| compound | space group | theory | remark | magnetic moment [μB/formula unit] |
|---|---|---|---|---|
| K2Hg2SnSb | P-6m2 | r²SCAN | the magnetic order is undecided | 0.61 |
| SrCr2NiF8 | Cmmm | PBEsol | another spin order may be lower | 8.57 |
| monoclinic AgAuSiSe3 | P2_1/c | r2SCAN+rVV10 | - | 0.00 |
| Ge3Te2Se | Cm | r2SCAN+rVV10 | - | 0.00 |
| orthorhombic lithium antimonate (LiSbO3) | Pnma | r²SCAN | - | 0.00 |
| trigonal FeNiTe | P-3m1 | rVV10 | doubtful: differences from other cells or methods may come from unequal k-meshes, smearings or other settings | 2.68 |
| LiZnBS3 | Cc | r²SCAN | - | 0.00 |
| orthorhombic NaLi2VF8 | Cmcm | r²SCAN | - | 0.00 |
| orthorhombic Sr2CdBi2 | Cmc2_1 | r2SCAN+rVV10 | - | 0.00 |
| monoclinic Ta5W | C2/m | r2SCAN+rVV10 | - | 0.00 |
| monoclinic Sb2FeAlO6 | C2/m | r²SCAN | doubtful; another spin order may be lower | 2.48 |
| cubic TmPaTc2 | Fm-3m | r²SCAN | 4f moments left out | 0.00 |
| monoclinic Ti3CO3 | P2_1/m | r²SCAN | - | 0.00 |
| CsLaS2 | R-3m | r2SCAN+rVV10 | - | 0.00 |
| hexagonal lithium borocarbide (LiBC) | P6_3/mmc | HSE06+D3 | - | 0.00 |
| orthorhombic CrFeIr2 | Pmmm | LDA | doubtful; other calculations of this phase find no net moment | 1.80 |
| rhombohedral ScGa(BO3)2 | R-3 | r²SCAN | - | 0.00 |
| orthorhombic BaDy2CuO5 | Pnma | r²SCAN | in its own antiferromagnetic order; 4f moments left out | 0.00 |
| thortveitite (scandium disilicate) | - | r2SCAN0 | - | 0.00 |
| monoclinic MgBe4TeSe4 | P2_1 | r2SCAN+rVV10 | - | 0.00 |
| VAl3N | Pm-3m | PBE | doubtful; another spin order may be lower | 0.99 |
| orthorhombic Y2InGaGe | Pmc2_1 | r²SCAN | - | 0.00 |
| Cs2ZnTi2O6 | C2221 | r²SCAN | - | 0.00 |
| trigonal SrMg2As2 | P-3m1 | r²SCAN | - | 0.00 |
| tetragonal Nb2MnSi2 | P4/mbm | r²SCAN | - | 0.00 |
| cubic Co22CdB6 | Fm-3m | PBE | another spin order may be lower | 27.12 |
| monoclinic Cd(C5H3O2N2)(N3) | P2_1/c | r2SCAN+D4 | - | 0.00 |
| tetragonal Ba2RuCrO6 | I4/mmm | r²SCAN | - | 0.00 |
| orthorhombic HfZrTiIr | Imm2 | r²SCAN | - | 0.00 |
| rhombohedral In3GaO6 | R-3 | r²SCAN | - | 0.00 |
| tetragonal PrNi2Sb2 | I4/mmm | PBE | not the ground state | 2.34 |
| cubic Ta8CN7 | Fm-3m | r²SCAN | - | 0.00 |